Computed values

Task: estimate the r2SCAN+U result for MnSb₃(PO₄)₄ (Pm).
Answer: hydrostatic bulk modulus 27.5 GPa

Task: estimate the DFT-r2SCAN result for HfZrTi (P6₃/mmc).
Answer: hydrostatic bulk modulus 92.3 GPa

Task: estimate the r2SCAN+rVV10 result for La₆Co₂Ir (P-31m).
Answer: hydrostatic bulk modulus 20.2 GPa

Task: estimate the r2SCAN+rVV10 result for Sr4BiSbN (Cmcm).
Answer: hydrostatic bulk modulus 41.3 GPa

Task: estimate the DFT-r2SCAN result for Rb2SbB3O8 (P21/c).
Answer: hydrostatic bulk modulus 55.1 GPa

Q: What does DFT-r2SCAN give for La₄IrSn (P2₁/m)?
A: The hydrostatic bulk modulus is 35.5 GPa.

Task: estimate the r2SCAN+rVV10 result for Na₃GaAs₂ (Ibam).
Answer: hydrostatic bulk modulus 15.3 GPa

Q: What does DFT-r2SCAN give for NiIrZnSn (F-43m)?
A: The hydrostatic bulk modulus is 184 GPa.